1. Fe4TeSe3 (Amm2): r2SCAN+rVV10 hole density of states mass 3.2 m_e, effective density of valence states at 300 K 1.4e+20 per cm³, distance to the next valence band of its spin 0.25 eV
2. Zr3Ti6SbO20 (P2): DFT-r2SCAN density 5.16 g/cm³, cohesive energy 6.73 eV/atom
3. MgAu(SeO₃)₂ (C2/m): r2SCAN shifted to the HSE06 gap computed onset above band gap 0.07 eV, onset of direct absorption at 10 per μm 2.34 eV, direct absorption at 589 nm 0.00 per μm, efficiency of an ideal solar cell 0.5 μm thick by direct absorption 8.3 %
4. CsAuNpTe3 (Cmcm): r2SCAN+rVV10 volume 35 Å³ per atom
5. LiMg (Fd-3m), spin-orbit: if heavy: r2SCAN with the coupling to phonons Sommerfeld coefficient γ in r2SCAN, with any correction for spin-orbit coupling 2.51 mJ/(mol K²)
6. HgMoO₄ (C2/c), holes: HSE06 + spin-orbit coupling Seebeck coefficient at 900 K (doping 1e+18 per cm³) 761 μV/K, Seebeck coefficient at 900 K (doping 1e+19 per cm³) 563 μV/K, Seebeck coefficient at 900 K (doping 1e+20 per cm³) 366 μV/K, Seebeck coefficient at 900 K (doping 1e+21 per cm³) 176 μV/K
7. TiAu₃Zn₃(10-11) surface (R-3), film thickness 11.0 Å: DFT-HSE06 (remark: doubtful: it includes the strain energy of another functional's geometry) surface energy 1.0 J/m²
8. Ga₄SnSb₂Te (I-4): HSEsol volume 29 Å³ per atom
9. HfO2 (Pca21), W on Hf's site: DD-RSH-CAM (remark: further charges may be stable) zero phonon line (hole capture at charge 0) 3.63 eV, relaxation energy (hole capture at charge 0) 1.02 eV, mean phonon energy (hole capture at charge 0) 76 meV, lower bound on the Huang Rhys factor (hole capture at charge 0) 13.4, classical barrier to nonradiative capture (hole capture at charge 0) 1.67 eV, emission peak if radiative (hole capture at charge 0) 2.61 eV
10. MoNiPt₂ (Pmmn): DFT-r2SCAN states at Fermi level with spin-orbit coupling 0.87 per eV per atom
11. CaRhN (P4₂/mmc): DFT-PBEsol density of states within about 0.2 eV of the Fermi level 0.461 states/eV per atom
12. CuP2VS6 (P2/c): PBEsol+DMFT (remark: not the ground state) largest lasting moment of a d shell in the paramagnet 2.661 μB, largest instantaneous moment of a d shell 2.896 μB